DFT results

## LiBaPO4 (P31c)
DFT-r2SCAN results
root mean square atomic displacement (Li, ∥ c, 298 K): 0.104 angstrom
root-mean-square displacement of lithium perpendicular to the c axis at 298 K: 0.108 angstrom
root mean square atomic displacement (Ba, ∥ c, 298 K): 0.085 angstrom
root-mean-square displacement of barium perpendicular to the c axis at 298 K: 0.099 angstrom
root mean square atomic displacement (P, ∥ c, 298 K): 0.076 angstrom
root-mean-square displacement of phosphorus perpendicular to the c axis at 298 K: 0.081 angstrom

## CaAgIn$_3$ (P2$_1$/m, no. 11)
DFT-r2SCAN results
interband ε$_2$ at 3 eV: 12
interband ε$_2$ at 5 eV: 3.2